DFT results

| Formula | Symmetry | System | Functional | Valence band maximum below the vacuum level [eV] |
|---|---|---|---|---|
| O₂PdRb₂ | Cmc2₁ | (010) slab, 16.8 Å slab | r²SCAN+D3(BJ) | 1.80 |